Computed values

With r²SCAN+U, we obtain for trigonal BaNiTeO6 (space group #149) a maximum polar LO phonon wavenumber of 705 cm^-1.